Calculated properties

r²SCAN gives La$_{2}$Au$_{3}$Ga$_{4}$Sn [#115] an electronic density of states N(E$_{F}$) with SO coupling of 0.34 per eV per atom. r²SCAN+rVV10 predicts that Sr3RhSb3 [C2/m] has an electronic density of states N(E$_{F}$) with SO coupling of 0.45 per eV per atom.